We ran r2SCAN on cubic Sr2YNbO6 [Pn-3, cubic] and found that its unit-cell volume (Z = 4) is 569.6 Å³.
We ran PBE on LaGaTe2H2 [Pmm2] and found that its volume of the conventional unit cell is 135.0 Å³ and its number of atoms in the cell is 6.
We ran r2SCAN on triclinic NiCu9Au2 [P-1, triclinic] and found that its unit cell volume (12 atoms) is 149.2 Å³ and its volume per atom is 12.43 Å³.
We ran PET-OMat-S (machine-learned potential) on monoclinic WVSiGe3 [C2, monoclinic] and found that its cell volume is 177.0 Å³, its number of atoms in the cell is 12 and its volume per atom is 14.75 Å³.